{"formula": "Ti4MoSi3", "sg": "Cmmm, #65", "xc": "PET-OMAD-S (machine-learned potential)", "cell volume [Å³]": 231.7, "number of formula units Z": 2}
{"formula": "Ge3Si", "sg": "P63mc, #186", "xc": "PBEsol", "unit cell volume (8 atoms) [Å³]": 177.0, "volume per atom [Å³]": 22.13}